BeSiAsP (Cc)
functional: DFT-r2SCAN
unit cell volume: 284.3 Å³
number of atoms in the cell: 16

potassium ruthenium oxide (KRuO₃) (R-3)
functional: DFT-r2SCAN
conventional cell volume (hexagonal axes): 436.5 Å³
number of formula units Z: 6

lanthanum iron silicide (LaFe₃Si₂) (P6/mmm)
functional: DFT-r2SCAN
unit cell volume: 92.94 Å³
number of formula units Z: 1

protactinium vanadium oxide (PaV₃O₆) (R3)
functional: r²SCAN+rVV10
unit cell volume (hexagonal axes): 342.6 Å³
number of atoms in the cell: 30

elemental sulfur (S) (P3₂21)
functional: PBE+D3(BJ)
remark: doubtful
volume of the unit cell: 69.95 Å³
number of atoms in the cell: 3

lead hydride (PbH₄) (I-43m)
functional: MACE-MPA-0+D3(BJ) (machine-learned potential)
volume of the unit cell (Z = 2): 199.9 Å³
volume per atom: 19.99 Å³

FeNi2PdPt (P21/m)
functional: DFT-r2SCAN
volume of the conventional unit cell (Z = 2): 128.6 Å³

ordered In₀.₅Al₀.₅P (P3m1)
functional: DFT-r2SCAN
unit cell volume (4 atoms): 91.90 Å³